First-principles data

fergusonite lutetium orthotantalate [C2/c] / Meep, on r²SCAN with the gap of HSE06 / extinction ratio of the wire-grid polariser at a wavelength of 193 nm: 10.0 dB / wire grid polarizer transmission (193 nm): 26 %
dimagnesium silicate [Cmc21] / Meep, on r²SCAN with the gap of HSE06 / extinction ratio of the wire-grid polariser at a wavelength of 193 nm: 0.0 dB / wire grid polarizer transmission (193 nm): 96 %